| Formula | Symmetry | Method | Result |
|---|---|---|---|
| Cs₃In₂Cl₇ | I4/mmm, no. 139 | r²SCAN+rVV10 | unit cell volume 795.8 Å³; number of atoms in the cell 24 |
| Zr2MoWSi8 | C222 | PBE | volume of the unit cell 362.9 Å³; number of formula units Z 2 |
| InGaBSb3 | Imm2 | PET-MAD-S 1.6 (machine-learned potential) | volume of the conventional unit cell 320.0 Å³; number of atoms in the cell 12 |
| Ti₆C₅O | P4/mmm, no. 123 | r2SCAN | cell volume V (12 atoms) 120.7 Å³; volume per atom 10.06 Å³ |